Compound, Space group, Functional, Unit cell volume (3 atoms) [Å³]
1T-FeTe2, P-3m1, r2SCAN+rVV10, 73.65